Calculated properties

r2SCAN+U+rVV10 run on NaNi2CoO6 (space group Cm) finished: unit-cell volume = 222.0 Å³, number of atoms in the cell = 20
PET-OMat-S (machine-learned potential) run on CuAsTe (space group P-3m1) finished: unit-cell volume = 153.3 Å³, number of formula units Z = 2, volume per atom = 25.56 Å³
r²SCAN run on PdCu3Ga2 (space group P-3m1) finished: unit-cell volume = 78.12 Å³, number of formula units Z = 1
HSEsol run on mullite-type BiMn2O5 finished: unit-cell volume = 360.0 Å³, number of atoms in the cell = 32
r²SCAN run on LiInSb2 (space group P-42_1m) finished: unit-cell volume (Z = 2) = 214.9 Å³
r2SCAN+D3(BJ) run on CdMg2ZnTe4 (space group Pm) finished: unit-cell volume = 257.8 Å³, number of formula units Z = 1
EAM (force field) run on TiFe3Co2 (space group Cmmm) finished: unit-cell volume (Z = 2) = 146.3 Å³, volume per atom = 12.19 Å³
GGA-PBEsol run on LaAg2Si2 (space group Fmmm) finished: unit-cell volume = 381.8 Å³, number of formula units Z = 4
GGA-PBEsol run on RuCo2NiRhAl5 (space group Amm2) finished: unit-cell volume = 243.5 Å³, number of atoms in the cell = 20, volume per atom = 12.17 Å³
GGA-PBEsol run on Hg2Zn3SSe4 (space group R3m) finished: unit-cell volume (hexagonal axes) = 724.1 Å³, number of formula units Z = 3, volume per atom = 24.14 Å³
PBE+D3(BJ) run on Na2AgSn (space group P6_3/mmc) finished: unit-cell volume (8 atoms) = 202.2 Å³
r²SCAN run on WC-type WN finished: unit-cell volume = 20.50 Å³, number of atoms in the cell = 2
r²SCAN run on Ba2La6Ni8Sn15Sb (space group Pmm2) finished: unit-cell volume (Z = 1) = 773.4 Å³, volume per atom = 24.17 Å³
CHGNet 0.3.0 (machine-learned potential) run on zinc-blende ZnS (space group F-43m) finished: unit-cell volume (8 atoms) = 161.7 Å³
vdW-DF3-opt2 run on KAlSe2 (space group C2) finished: unit-cell volume (16 atoms) = 527.2 Å³
GGA-PBE run on cubic BaZrO3 finished: unit-cell volume (Z = 1) = 75.69 Å³
PET-MAD-S 1.6 (machine-learned potential) run on Cu2HgSiSe2Te2 (space group Fmm2) finished: unit-cell volume (Z = 4) = 810.2 Å³
r²SCAN run on LiTaN2 (space group I4_1/amd) finished: unit-cell volume = 160.6 Å³, number of atoms in the cell = 16, volume per atom = 10.04 Å³
GGA-PBE run on Re2Al (space group I4/mmm) finished: unit-cell volume (Z = 2) = 86.76 Å³
r2SCAN+rVV10 run on InGaSe3 (space group R3m) finished: unit-cell volume (hexagonal axes) = 378.6 Å³, number of formula units Z = 3
PET-OMat-S (machine-learned potential) run on Fe2CoZn (space group P4mm) (remark: doubtful: it relaxed to a cell whose proportions differ from the given one's by over 8%) finished: unit-cell volume = 47.78 Å³, number of formula units Z = 1
r²SCAN run on YSc3AlN5 (space group Imm2) finished: unit-cell volume (Z = 2) = 231.8 Å³, volume per atom = 11.59 Å³
rSCAN run on NaLiAl2Se4 (space group I-4) finished: unit-cell volume = 399.2 Å³, number of formula units Z = 2
r²SCAN run on PbSc2B2O7 (space group R32) finished: unit-cell volume (hexagonal axes) = 606.0 Å³, number of formula units Z = 3
r²SCAN run on Ag3SbS4 (space group P-43m) finished: unit-cell volume = 194.0 Å³, number of formula units Z = 1
GGA-PBEsol run on Sc3Pt2In (space group P4/mmm) finished: unit-cell volume = 113.1 Å³, number of formula units Z = 1, volume per atom = 18.84 Å³
r²SCAN run on Mg6Pd2Zn (space group P-3m1) finished: unit-cell volume = 159.9 Å³, number of formula units Z = 1, volume per atom = 17.77 Å³
DFT-LDA run on CsGaSbH (space group P3m1) finished: unit-cell volume = 105.6 Å³, number of formula units Z = 1, volume per atom = 26.39 Å³
r2SCAN+rVV10 run on FrBaTaS4 (space group P2_1/m) finished: unit-cell volume = 452.2 Å³, number of formula units Z = 2
r²SCAN run on LaY4 (space group I4/m) finished: unit-cell volume = 341.2 Å³, number of formula units Z = 2
r²SCAN run on CsCl-type RuSi (space group Pm-3m) finished: unit-cell volume (Z = 1) = 24.70 Å³, volume per atom = 12.35 Å³
GGA-PBEsol run on Au6In5Bi (space group R32) finished: unit-cell volume (hexagonal axes) = 807.2 Å³, number of formula units Z = 3